First-principles data

When Pnma Co2Si(001) on R3m InSe(0001) is calculated with r2SCAN+rVV10 (remark: this method failed a lab check: work of separation), the work of interfacial separation is 1.05 J/m^2.

When FeRbCs2F6 (I4/m, No. 87) (ferromagnetic order) is calculated with GGA-PBEsol (remark: doubtful), the calculated band gap Eg is 1.63 eV.

We ran r²SCAN on CuSi2P3 (Cc, No. 9) and found that its 3d orbital population per Cu atom (occupied states) is 9.7, its occupied Cu 3d band centre relative to the VBM is -3.08 eV, its 3p orbital population per Si atom (occupied states) is 2.4, its 3p orbital population per P atom (occupied states) is 3.8 and its occupied P 3p band centre relative to the VBM is -4.34 eV.

When amorphous Ge31Te41.4Se27.6 is calculated with a learned potential, the mass density (ρ) is 4.815 g/cm³, the atomic number density is 29.850 atoms/nm³ and the mean coordination number ⟨r⟩ is 2.671.

When P63/mmc Tb(10-10) on I-42d SiO2(110) is calculated with r2SCAN+rVV10 with HSE06 band edges (remark: this method failed a lab check: a barrier's change between two metals on one substrate; 4f levels left out), the ΦBn is 2.24 eV and the ΦBp is 5.59 eV.

When ZrEuS3 (Pnma, No. 62) is calculated with r²SCAN, the elastic tensor component C11 is 154 GPa, the elastic tensor component C12 is 41.8 GPa, the elastic tensor component C13 is 62.2 GPa, the elastic tensor component C22 is 146 GPa, the elastic tensor component C23 is 38.9 GPa and the elastic tensor component C33 is 99.5 GPa.

When InRu4Sc3 (R-3m, No. 166) is calculated with r²SCAN, the D(EF) is 0.74 per eV per atom.

When the Cd(0001)/1L-MoSSe (Se side down) contact is calculated with r2SCAN+rVV10, the rigid work of separation is 0.444 J/m^2, the interfacial separation d_int is 3.272 Å, the work function Φ of the contact is 3.873 eV and the change in vacuum level upon adsorption of the 2D material is 1.017 eV.

When Sn2Sc6SiTe3 (C2/m, No. 12) is calculated with GGA-PBEsol (remark: doubtful: it relaxed to a cell whose proportions differ from the given one's by over 8%), the speed of sound (longitudinal, polycrystalline) is 4.583 km s⁻¹, the S-wave velocity of the polycrystalline material is 2.498 km s⁻¹ and the elastic-constant Debye temperature TD is 288.2 K.

We ran GGA-PBEsol on Al4ZnAs4Te (R3m, No. 160) and found that its elastic-constant Debye temperature TD is 336.2 K.

When Mo2MnF12 (P-1, No. 2) is calculated with r2SCAN+U+rVV10, the atomic volume is 13.4 Å3/atom.

We ran r2SCAN+rVV10 on a-Hf0.57Sr0.43O1.57 (remark: a learned potential made the glass) and found that its mass density (ρ) is 7.11 g/cm³.